According to MACE-MPA-0 (machine-learned potential), Mg3InGe8 in R-3m, #166 has a volume of the conventional unit cell (hexagonal axes, 36 atoms) of 788.4 Å³.

According to r2SCAN+rVV10, P2S5 in P31m, #157 has a unit cell volume (7 atoms) of 183.9 Å³.

At the PBE level, TlInAsBr in Fmmm, #69 shows a unit cell volume of 1001 Å³, a number of formula units Z of 8 and a volume per atom of 31.27 Å³.

At the r2SCAN+rVV10 level, PdHfSe2S2 in P-3m1, #164 shows a conventional cell volume of 133.6 Å³, a number of atoms in the cell of 6 and a volume per atom of 22.26 Å³.